Simulation summary

According to G0W0@HSE06, GaAlSb2 in I-42d has a least direct gap by G0W0 from HSE06 of 1.78 eV and an excess of the least direct gap over the band gap by G0W0 from HSE06 of 0.13 eV.